Simulation summary

Within r2SCAN+U, Cs3NpF6 [C2/m, no. 12] is found to have an occupation n_2p per F atom of 5.7 and a barycentre of the filled part of the F 2p band referenced to the valence band edge Ev of -5.62 eV.
Within r2SCAN with HSE06 band edges, the N(S) defect in 10H-zinc sulphide [P63mc, no. 186] (2b site (1/3, 2/3, 0.88), under the growth conditions most favorable for the defect) (remark: further charges may be stable) is found to have an E_form (EF at midgap) of 1.52 eV.
Sc2NbC2 [R-3m, no. 166] was studied in r2SCAN, where its K0 equals 129 GPa.
Sr2Pb2HoCu3O8 [P4/mmm, no. 123] was studied in r2SCAN (remark: 4f levels left out; 4f moments left out), where its bandgap pressure coefficient αP equals -1.6 meV/GPa, its theoretical volume deformation potential of the band gap aV equals 0.18 eV, its logarithmic volume derivative of the magnetic moment equals 0.28 and its B equals 114 GPa.
Within r2SCAN, hexagonal perovskite Ba3MgSb2O9 is found to have a K0 of 111 GPa.
Cu3ZnGe [P-1, no. 2] was studied in r2SCAN, where its plasma frequency ωp equals 5.52 eV, its Fermi velocity vF (rms) equals 8.15 ×10⁵ m/s, its resistivity–mean free path product (ρλ) equals 14.0 ×10⁻¹⁶ Ω m², its ωp,min equals 4.67 eV, its ωp,max equals 6.15 eV and its ρλ product along the best axis equals 11.5 ×10⁻¹⁶ Ω m².
Within r2SCAN, Ca2MgPN [P4/mmm] is found to have a C11 of 170 GPa, a C12 of 18.0 GPa, a C13 of 34.7 GPa, a C33 of 180 GPa, a C44 of 66.9 GPa and a C66 of 48.4 GPa.
The F(O) defect in Tm4O4(BO3)Cl [P21/c, no. 14] (on the 4e position, fractional coordinates 0.08, 0.62, 0.59) was studied in HSE06 (remark: 4f levels left out), where its (+/0) charge transition level above the VBM equals 5.61 eV, its donor ionization energy (+/0) equals 0.92 eV, its acceptor ionization energy (0/-) equals 5.74 eV and its (0/-) charge transition level below the CBM equals 0.79 eV.
Within r2SCAN+U+rVV10, TlMnPdCl6 [P1] is found to have a spin splitting between the valence band edges of 0.11 eV and an E_CBM(opposite spin) − E_CBM of 1.20 eV.
CB electrons in SrSnTa2O7 [I-4m2, no. 119] was studied in r2SCAN + SOC (remark: The undoped crystal's own electrons and holes change the coefficient by 10 μV/K or more up to 10¹⁹ per cm³ at 900 K, and the second set's often at heavier doping and lower temperature too. Those values hang on the gap, and on giving electrons and holes the same relaxation time. r2SCAN usually makes a gap too narrow. HSE06 gives these bands a gap of 1.33 eV), where its peak τ-scaled power factor σS²/τ at 300 K equals 6.1 ×10¹⁰ W/(m K² s), its peak τ-scaled power factor σS²/τ at 600 K equals 17 ×10¹⁰ W/(m K² s) and its peak τ-scaled power factor σS²/τ at 900 K equals 28 ×10¹⁰ W/(m K² s).
Within r2SCAN, Sc5ZrAl3 [P63/mcm, no. 193] is found to have a saturation magnetic polarisation Js of 0.061 T and a DOS spin polarization at EF of 42 %.
Within rVV10, MoCl6 [P-31m, no. 162] (at 1 GPa) is found to have a lowest optical phonon frequency at Γ (imaginary shown as negative) of 80.98 cm^-1.